Computed values

LaThTaO6 (P-62c) | DFT (r2SCAN) | max. thickness-shear k²: 0.4 % | maximum e31,f: 0.32 C m⁻² | maximum energy harvesting figure of merit e31,f²/ε: 0.6 GPa
AsBa₃Ga₃O₁₄Si₂ (P321, trigonal) | DFT (PBEsol) | max. thickness-shear k²: 5.7 % | maximum e31,f: 0.74 C m⁻² | maximum energy harvesting figure of merit e31,f²/ε: 5.6 GPa
alpha-sodium orthophosphate (P-42₁c, tetragonal) | DFT (r2SCAN) | max. thickness-shear k²: 6.3 % | maximum e31,f: 0.57 C m⁻² | maximum energy harvesting figure of merit e31,f²/ε: 4.5 GPa
Al₇Mg₅N₁₈ScSi₅ (P1, triclinic) | DFT (r2SCAN) | max. thickness-shear k²: 11.6 % | maximum e31,f: 1.50 C m⁻² | maximum energy harvesting figure of merit e31,f²/ε: 20.4 GPa